According to rVV10, C$_{18}$H$_{4}$F$_{4}$N$_{4}$Te$_{4}$ (space group #2) has a volume of the conventional unit cell of 468.5 Å³ and a number of atoms in the cell of 34.
According to rVV10, HoB$_{2}$ (space group #191) has a unit cell volume of 36.15 Å³ and a number of formula units Z of 1.
At the PBEsol level, YScGaN$_{3}$ (space group #156) shows a cell volume V (Z = 1) of 69.48 Å³.
At the PBE+D3 level, AlGaSb2 (space group P-4m2) shows a unit cell volume of 119.2 Å³, a number of atoms in the cell of 4 and a volume per atom of 29.80 Å³.
According to r2SCAN, Ti6ON (space group P-31c) has a unit-cell volume (Z = 2) of 218.7 Å³ and a volume per atom of 13.67 Å³.
According to r2SCAN, Ta$_{3}$Re$_{2}$ (space group #139) has a cell volume V (Z = 2) of 165.3 Å³.
According to PBEsol, Li$_{5}$MnPt$_{6}$ (space group #71) (remark: not the ground state) has a unit cell volume of 322.2 Å³ and a number of formula units Z of 2.
According to MACE-MPA-0+D3(BJ) (machine-learned potential), ZnIn6SiN8 (space group Pm) has a unit cell volume of 234.0 Å³ and a number of atoms in the cell of 16.
According to SevenNet-l3i5 (machine-learned potential), PdFe5 (space group P-6m2) has a volume of the conventional unit cell (6 atoms) of 70.98 Å³.
According to PBEsol, InBiO$_{2}$ (space group #15) has a unit-cell volume of 264.7 Å³ and a number of atoms in the cell of 16.
According to r2SCAN, Fe$_{2}$CoNiPd$_{4}$P$_{4}$ (space group #121) has a unit cell volume of 300.8 Å³ and a number of formula units Z of 2.
According to PBEsol, B6PN5 (space group P31m) has a unit cell volume (12 atoms) of 81.31 Å³.
At the r2SCAN level, GdLu$_{2}$H$_{3}$O$_{3}$ (space group #44) shows a unit cell volume (Z = 2) of 213.1 Å³.
According to HSEsol, MgIn$_{16}$Ge$_{7}$Te$_{32}$ (space group #82) has a conventional cell volume (Z = 2) of 3930 Å³.
At the r2SCAN+rVV10 level, In5As3S3 (space group Cm) shows a conventional cell volume (22 atoms) of 604.8 Å³.
At the PBEsol level, MnFeAl2 (space group I4/mmm) shows a unit cell volume (Z = 4) of 192.3 Å³ and a volume per atom of 12.02 Å³.